Simulation summary

## Si2GeO6 [C222]
PET-OMAD-S+D3(BJ) (machine-learned potential) results
unit cell volume: 261.3 Å³
number of atoms in the cell: 18